## CaLa3P4 [Pm-3m]
r2SCAN+rVV10 results
atomic volume: 27.1 Å3/atom

## monoclinic Zr2Ti4Co3N3 [C2/c]
DFT-r2SCAN results
average volume of zirconium atoms by Bader partitioning: 13.8 Å³
average volume of titanium atoms by Bader partitioning: 9.1 Å³
average volume of cobalt atoms by Bader partitioning: 17.3 Å³
average volume of nitrogen atoms by Bader partitioning: 11.3 Å³

## y-yttrium disilicate
GW (G0W0 from r2SCAN) results
computed minimum direct band gap: 7.56 eV
renormalisation factor Z at the valence-band maximum: 0.79
Z_CBM: 0.86
computed E_gap with SO coupling: 7.56 eV
computed smallest same-k valence-to-conduction gap with SOC: 7.56 eV

## tetragonal LaTiPt2Zn(100) slab [I-4m2], 4.0 Å film
DFT-r2SCAN results
average nearest-neighbor distance: 2.594 Å
film thickness (nucleus to nucleus): 1.953 Å
shortest interatomic distance: 2.483 Å

## orthorhombic Ca2AuSi3 [Fmmm]
DFT-r2SCAN results
DOS(EF): 0.12 per eV per atom

## rhombohedral Co2AuGe4 [R-3m]
DFT-r2SCAN results
unscreened free-carrier plasma energy ħω_p: 5.32 eV
minimum unscreened plasma energy over polarizations: 3.05 eV
energy of the lowest plasmon mode: 18.21 eV
percentage of solar radiation absorbed by an opaque slab: 43 %
daylight transmission at 10 nm thickness: 27 %
spectral width of the hyperbolic regime: 0.00 eV

## CsAuBr4 [C2/c]
r2SCAN+rVV10 results
cesium electric field gradient (Vzz): 3.02 ×10²¹ V/m²
quadrupole asymmetry parameter for cesium: 0.37
absolute value of eQV_zz/h at the cesium nucleus: 0.251 MHz
highest Cs NQR frequency: 0.053 MHz

## tetragonal BaMgAlGe2 [I-4m2]
DFT-r2SCAN results
absolute value of eQV_zz/h at the magnesium nucleus: 0.346 MHz
highest Mg NQR frequency: 0.104 MHz
aluminum electric field gradient (Vzz): 0.64 ×10²¹ V/m²
quadrupole asymmetry parameter for aluminum: 0.00
absolute value of eQV_zz/h at the aluminum nucleus: 2.26 MHz
highest Al NQR frequency: 0.678 MHz

## monoclinic BiRe2O6 [C2/c]
DFT-r2SCAN results
incompressibility: 163 GPa

## Sr3Cu2Ga4 [C2/m], (20-1) surface, ending in half a plane of Sr over Cu
DFT-r2SCAN results
γ_surf: 0.88 J/m^2

## 3R-copper indium oxide, In_i defect
DFT-HSE06 results
remark: further charges may be stable
(2+/+) thermodynamic transition level above the valence band edge: 0.33 eV
(2+/+) thermodynamic transition level below the conduction band edge: 1.36 eV

## triclinic MgGaAlTeSe3 [P1]
r2SCAN+rVV10 results
ratio of bulk to shear moduli (K/G): 1.90
longitudinal sound velocity: 3.89 km/s
S-wave velocity VS: 2.16 km/s
average speed of sound: 2.41 km/s
Debye temperature: 240 K
κph,min: 0.51 W m-1 K-1

## hexagonal Lu3Ni8Al [P63/mmc]
DFT-r2SCAN results
intraband plasma frequency: 2.36 eV
root-mean-square Fermi velocity: 1.96 ×10⁵ m/s
bulk resistivity × electron mean free path: 19.0 ×10⁻¹⁶ Ω m²
minimum plasma energy ħω_p: 2.09 eV
maximum plasma frequency: 2.83 eV
resistivity–mean free path product along the best axis: 13.2 ×10⁻¹⁶ Ω m²

## trigonal RbKPbF6 [P-31c]
DFT-r2SCAN results
absolute value of eQV_zz/h at the potassium nucleus: 2.60 MHz
highest K NQR frequency: 1.30 MHz
lead electric field gradient (Vzz): 7.01 ×10²¹ V/m²
quadrupole asymmetry parameter for lead: 0.00
fluorine electric field gradient (Vzz): 13.1 ×10²¹ V/m²
quadrupole asymmetry parameter for fluorine: 0.05

## orthorhombic NdNiSn [Pnma]
DFT-r2SCAN results
highest phonon energy ħω_max: 23 meV

## orthorhombic AlGaN2(010) [wurtzite (10-10)]/cubic Ca3BiN(100) heterointerface
r2SCAN+rVV10 with HSE06 band edges results
VBO (AlGaN2 relative to Ca3BiN): -3.98 eV
CBO (AlGaN2 relative to Ca3BiN): -0.30 eV